r²SCAN run on amorphous Fe–W–B (78 at.% Fe, 10 at.% W and 12 at.% B) (remark: a learned potential made the glass; this method failed its lab check) finished: phonon thermal conductivity at 300 K = 0.76 W/mK
r²SCAN run on amorphous Fe–Ga–P (74 at.% Fe, 5 at.% Ga and 21 at.% P) (remark: a learned potential made the glass; this method failed its lab check) finished: phonon thermal conductivity at 300 K = 0.82 W/mK
r²SCAN run on amorphous Co–B (68 at.% Co and 32 at.% B) (remark: a learned potential made the glass; this method failed its lab check) finished: phonon thermal conductivity at 300 K = 0.89 W/mK
r²SCAN run on amorphous Fe–Co–Nb (53 at.% Fe, 36 at.% Co and 11 at.% Nb) (remark: a learned potential made the glass; some cells are partly ordered; this method failed its lab check) finished: phonon thermal conductivity at 300 K = 0.90 W/mK